Calculated properties

With DFT (r2SCAN), we obtain for RuCaSi₂ in P2₁/m, monoclinic an energy above the ground-state hull of 0.0 meV atom⁻¹, a crystal binding energy relative to isolated atoms of 5.12 eV atom⁻¹, a DOS(EF) of 0.37 per eV per atom, a γ_bare of 3.52 mJ/(mol K²) and a crystal density of 4.54 g/cc. Calculations on CaBa₂Se₃ in P3̄m1, trigonal with DFT-PBEsol yield a Cp(300 K) of 148.56 J/(mol K), a S_298.15 of 254.76 J/(mol K), a zero-frequency electronic refractive index (directional average) of 2.391 and a signed birefringence (nε − nω) of 0.018. With PBEsol+DMFT, we obtain for GaNiPt₂ in I4/mmm, tetragonal a Sommerfeld coefficient γ of 15.608 mJ/(mol K²). Calculations on chalcopyrite cadmium tin phosphide (CdSnP2) with r²SCAN, quasi-harmonic to first order, at constant pressure, with the electrons' part, if any yield a heat capacity at constant pressure at room temperature (r2SCAN) of 91.2 J/(mol K). Calculations on MgNi7Sb2 in I4/mmm with DFT (r2SCAN) yield an energy above the ground-state hull of 164 meV atom⁻¹, a crystal binding energy relative to isolated atoms of 3.96 eV atom⁻¹, a DOS(EF) of 0.73 per eV per atom, a γ_bare of 17.3 mJ/(mol K²), a crystal density of 8.05 g/cc and a heat of formation with spin-orbit effects included of -0.016 eV atom⁻¹. With DFT (r2SCAN), we obtain for W₂LaGe₂C in P4/mmm, tetragonal an energy above the ground-state hull of 105 meV atom⁻¹, a crystal binding energy relative to isolated atoms of 6.21 eV atom⁻¹, a DOS(EF) of 0.37 per eV per atom, a γ_bare of 5.22 mJ/(mol K²), a crystal density of 10.82 g/cc and a heat of formation with spin-orbit effects included of -0.327 eV atom⁻¹. Calculations on Ti6O11(OH)2 in C2/m with DFT (r2SCAN) yield a heat capacity at constant volume (50 K) of 34 J/(mol K), a heat capacity at constant volume (100 K) of 124 J/(mol K), a heat capacity at constant volume (200 K) of 277 J/(mol K), a heat capacity at constant volume (298 K) of 363 J/(mol K), a heat capacity at constant volume (600 K) of 460 J/(mol K) and a heat capacity at constant volume (1000 K) of 491 J/(mol K). Calculations on Sr₈Ba in I4/mmm, tetragonal with DFT (r2SCAN) yield an energy above the ground-state hull of 12 meV atom⁻¹, a crystal binding energy relative to isolated atoms of 1.82 eV atom⁻¹, a DOS(EF) of 0.78 per eV per atom, a γ_bare of 16.56 mJ/(mol K²) and a crystal density of 2.65 g/cc.